Computed values

compound & symmetry & case & theory & result \\
\hline
CaCoP & P4/nmm & - & r2SCAN & Curie temperature 119 K; T$_{MFA}$ 161 K; paramagnetic Curie temperature θ$_{p}$ 161 K; spin-wave bandwidth 252 meV \\
Ta7Pt & I4/mmm & -0.5% uniaxial strain along [100] & HSE06 & calculated band gap E$_{g}$ 0.00 eV \\